- MnIr2Zn [P4/mmm]: DFT (PBEsol) (remark: not the ground state) longitudinal sound velocity v_l (polycrystalline) 5.239 km s⁻¹, aggregate shear-wave velocity V_S 2.875 km s⁻¹, elastic Debye temperature θ_D 405.7 K
- GeSi2 [P-3m1]: r2SCAN meta-GGA volume per atom 21 Å³ per atom
- TlBiS2 [R-3m], Cr on Bi's site, in the growth that favours it most: r2SCAN+rVV10 with HSE06 band edges defect formation energy at the valence band maximum (q = +2) 1.48 eV, defect formation energy at the valence band maximum (q = +1) 1.05 eV, defect formation energy at the valence band maximum (q = 0) 0.66 eV, defect formation energy at the valence band maximum (q = -1) 1.69 eV
- MgRu3Si2 [P4/mmm, tetragonal]: r2SCAN meta-GGA modulus of rigidity (G) 102 GPa, Young modulus 262 GPa, Poisson coefficient 0.28, crystal density 8.06 g cm⁻³, bulk modulus (K) 196 GPa, universal anisotropy index A^U 0.09
- Tl3Mg2SnCl9 [P-3m1]: r2SCAN+rVV10 shifted to the HSE06 gap RI at 589 nm (polarization ⊥ c) 2.01, real part of the refractive index for E ∥ c at 589 nm 2.03
- Al2Ga4Mg3 [C2/m, monoclinic]: r2SCAN meta-GGA mean ε2 over 800–2500 nm (interband only, no Drude term) 37
- ErAuAl [Pnma], (100) surface, ending in Er over Al: r2SCAN meta-GGA average surface stress (f_xx + f_yy)/2 (positive in tension) 0.3 N/m
- C26H22CuN4O10 [P-1, triclinic]: r2SCAN+rVV10 effective density of states for holes at room temperature 4.5e+20 cm^-3, VB1–VB2 splitting in the spin channel of the VBM 1.09 eV, splitting between the highest spin-up and highest spin-down valence states 0.28 eV
- Mg2ZnCrN4 [I-42m]: r2SCAN meta-GGA density of states effective mass for electrons 1.2 m_e, N_c at room temperature 3.2e+19 cm^-3, ΔE to next CB 0.66 eV, effective mass of a hole (m*_h) 1.6 m_e, hole DOS effective mass 5.8 m_e, effective density of states for holes at room temperature 3.5e+20 cm^-3
- Ccce AuSn4(010) on P41212 SiO2(100): r2SCAN+rVV10 shortest interatomic distance across the interface 2.02 angstrom
- Co2In2O7 [I41/amd, tetragonal]: r2SCAN+U hole effective mass m_h* in the (001) plane 8.5 m_e, c-axis hole mass m_h,c 1.6 m_e
- podlesnoite (BaC2Ca2F2O6), (100) slab, a half-occupied layer of BaF2 termination above CaO: r2SCAN meta-GGA E_SS − E_V (filled surface states) 0.18 eV, average surface stress (f_xx + f_yy)/2 (positive in tension) 0.0 N/m